{"formula": "C2Br4S2", "sg": "P21/c", "xc": "HSE06+D3(BJ)", "unit-cell volume (16 atoms) [Å³]": 397.3, "volume per atom [Å³]": 24.83}